SnMoV2H (space group Ama2) / DFT-r2SCAN / volume of the conventional unit cell: 256.6 Å³ / number of atoms in the cell: 20 / volume per atom: 12.83 Å³